According to r2SCAN, RbRuO3 [R-3m] has a unit cell volume (hexagonal axes, 30 atoms) of 458.3 Å³.

According to PBEsol, SrPd3Cu2 [P6/mmm] has a unit cell volume (6 atoms) of 102.2 Å³ and a volume per atom of 17.04 Å³.

At the revPBE level, ZrTaCu2 [P4mm] shows a unit cell volume of 199.1 Å³ and a number of formula units Z of 3.

At the r²SCAN+U+rVV10 level, Sr2CrBr6 [P21/c] shows a unit cell volume of 527.2 Å³ and a number of formula units Z of 2.

According to r2SCAN, SrNb3O6 [P63/mcm] has a unit cell volume of 282.8 Å³ and a number of formula units Z of 2.

According to r2SCAN, ThNi2In2 [C2/m] has a unit cell volume of 197.7 Å³ and a number of atoms in the cell of 10.

According to SCAN+rVV10, Rb4K2AsBi [P3m1] has a unit cell volume of 355.9 Å³ and a number of formula units Z of 1.

According to r²SCAN+rVV10, Ca3Al2Si3O12 garnet has a unit cell volume of 1650 Å³ and a number of atoms in the cell of 160.

According to r2SCAN, Y2InSe [R-3m] has a unit cell volume (hexagonal axes) of 319.7 Å³, a number of formula units Z of 3 and a volume per atom of 26.64 Å³.

At the r2SCAN level, TaWO4 [I41md] shows a unit cell volume (Z = 4) of 274.3 Å³.

According to r²SCAN+U, PbV2O7 [P-1] has a unit cell volume (20 atoms) of 345.0 Å³.

At the MACE-MPA-0 (machine-learned potential) level, Sr2NbTiO6 [P4/mmm] shows a unit cell volume of 129.9 Å³ and a number of formula units Z of 1.